Q: What does DFT (r2SCAN) give for Li₃BeZn₂As₃ [Imm2]?
A: The cell volume is 290.9 Å³ and the number of atoms in the cell is 18.

Q: What does DFT (PBEsol) give for MnZnTe2 [P-4m2] (remark: not the ground state)?
A: The cell volume (Z = 1) is 115.6 Å³.

Task: estimate the PET-OMat-S (machine-learned potential) result for AlBN₂ [Cm].
Answer: cell volume (Z = 4) 141.3 Å³

Q: What does r2SCAN+rVV10 give for LiBaPaSe₃ [P2₁/m]?
A: The cell volume is 329.2 Å³, the number of formula units Z is 2 and the volume per atom is 27.43 Å³.